Simulation summary

Sc2PdIn (F-43m) by MACE-MPA-0 (machine-learned potential) -> unit cell volume (Z = 4) 312.7 Å³
MnNi2Cu2 (I4/mmm) by PET-OMat-S (machine-learned potential) -> unit-cell volume 116.4 Å³, number of formula units Z 2, volume per atom 11.64 Å³
sodium hexafluoroarsenate(V) (R-3) by PBE+D3 -> volume of the conventional unit cell (hexagonal axes) 333.5 Å³, number of formula units Z 3, volume per atom 13.90 Å³
LaSc2Al3N6 (P3m1) by PET-OMAD-S (machine-learned potential) -> unit-cell volume (Z = 1) 126.9 Å³
Rb2NaTlI4 (P2/m) by r²SCAN -> unit cell volume 357.5 Å³, number of formula units Z 1
Cs2SiO2S (C2/m) by r2SCAN+rVV10 -> unit cell volume (Z = 4) 618.7 Å³
Ga2Al (C2/m) by r²SCAN -> conventional cell volume 102.4 Å³, number of formula units Z 2
Zn3TeS2 (Cmc21) by r²SCAN -> unit cell volume (Z = 4) 534.2 Å³, volume per atom 22.26 Å³
Hg8Cd3OsTe8S4 (Cm) by r2SCAN+rVV10 -> cell volume V (48 atoms) 1458 Å³
beta-erbium dihydride by r²SCAN -> cell volume (Z = 4) 137.0 Å³
ordered In0.75Ga0.25P (Pm-3m) by optB88-vdW -> cell volume V 169.0 Å³, number of atoms in the cell 8
AgAl3 (P63/mmc) by GGA-PBE -> volume of the unit cell 148.0 Å³, number of formula units Z 2, volume per atom 18.50 Å³
Gd4NiIn6Ga6 (Im-3m) by PBE+U -> conventional cell volume (Z = 2) 744.6 Å³
post-perovskite magnesium metagermanate by GGA-PBEsol -> cell volume (Z = 4) 183.9 Å³
ordered Hg0.125Zn0.875S0.5Se0.5 (P3m1) by r²SCAN -> volume of the unit cell (16 atoms) 349.6 Å³
ordered Sr0.5Ca0.5MgAg2 (Pmm2) by r²SCAN -> volume of the conventional unit cell (8 atoms) 195.6 Å³
SbAlSe2Te (R3m) by LDA -> volume of the unit cell (hexagonal axes) 368.5 Å³, number of atoms in the cell 15, volume per atom 24.57 Å³
Nb3WS8 (R-3m) by rVV10 -> conventional cell volume (hexagonal axes) 716.4 Å³, number of formula units Z 3
dihafnium sulfide (P63/mmc) by GGA-PBEsol -> unit cell volume 113.1 Å³, number of atoms in the cell 6
CaZrNb2O8 (I-4m2) by GGA-PBEsol -> volume of the conventional unit cell (Z = 2) 328.8 Å³
copper zinc silicon selenide (P1) by PET-OMAD-S (machine-learned potential) -> cell volume V 331.9 Å³, number of atoms in the cell 16, volume per atom 20.74 Å³
Li6Al3As (P-3m1) by GGA-PBE -> cell volume V 325.0 Å³, number of formula units Z 2, volume per atom 16.25 Å³
ordered Si0.5Sn0.5 (Cc) by LDA -> volume of the unit cell 611.2 Å³, number of atoms in the cell 24
ordered In0.8Ga0.2As (R-3m) by MACE-MPA-0 (machine-learned potential) -> cell volume V (hexagonal axes, 30 atoms) 675.6 Å³